Calculated properties

Q: What does r2SCAN+rVV10 give for Cs₂AgBr₃ (Pnma)?
A: The unit cell volume (Z = 4) is 913.0 Å³.

Q: What does optB88-vdW give for fluorite-type CoSi₂ (Fm3̄m)?
A: The unit cell volume is 155.3 Å³ and the number of formula units Z is 4.

Q: What does r2SCAN give for Ti₃Ni₂IrGa₃ (P6̄2m)?
A: The unit cell volume is 127.2 Å³ and the number of atoms in the cell is 9.

Q: What does vdW-DF3-opt2 give for Ba₉TeSe₂ (C2/m)?
A: The unit cell volume is 1251 Å³ and the number of formula units Z is 2.

Q: What does PBE give for SrPtGe (Pnma)?
A: The unit cell volume (Z = 4) is 264.7 Å³.

Q: What does HISS give for TiWMo₂Si₈ (P4/mmm)?
A: The unit cell volume is 158.9 Å³ and the number of atoms in the cell is 12.

Q: What does HSE06 give for K₂CdSiTe₄ (I4̄2m)?
A: The unit cell volume is 543.9 Å³ and the number of formula units Z is 2.

Q: What does rev-vdW-DF2 give for SnSe (I4/mmm)?
A: The unit cell volume (8 atoms) is 230.9 Å³.